## PtNi4 (No. 87)
PET-OMat-S (machine-learned potential) results
unit cell volume (10 atoms): 118.4 Å³

## ScPdP (No. 216)
LDA results
unit cell volume: 202.9 Å³
number of formula units Z: 4
volume per atom: 16.91 Å³

## luzonite-type In3GaAs4 (P-43m)
PBE+D3 results
unit-cell volume: 221.9 Å³
number of formula units Z: 1
volume per atom: 27.74 Å³

## CdO (cadmium oxide) (No. 186)
PET-MAD-S 1.6 (machine-learned potential) results
cell volume V (8 atoms): 129.8 Å³

## Sr2CuS2O (No. 71)
r2SCAN results
cell volume: 245.1 Å³
number of atoms in the cell: 12
volume per atom: 20.43 Å³

## CsCaP (P4/nmm)
BEEF-vdW results
conventional cell volume (Z = 2): 215.1 Å³

## FePt2Ni (P4/mmm)
PET-OMat-S (machine-learned potential) results
cell volume V: 52.79 Å³
number of atoms in the cell: 4

## SnHfSe4 (No. 65)
PET-OMAD-S (machine-learned potential) results
cell volume: 314.5 Å³
number of formula units Z: 2
volume per atom: 26.21 Å³

## Rb2SnBr2Cl4 (No. 139)
r2SCAN+D3(BJ)-ATM results
cell volume V (Z = 2): 544.0 Å³
volume per atom: 30.22 Å³

## LaTaNbAu2 (No. 119)
HSE06 results
cell volume (Z = 2): 218.3 Å³
volume per atom: 21.83 Å³

## ScGaO3 (R3c)
r2SCAN results
unit cell volume (hexagonal axes): 318.0 Å³
number of formula units Z: 6

## diamond-cubic germanium
r2SCAN results
cell volume V: 183.0 Å³
number of atoms in the cell: 8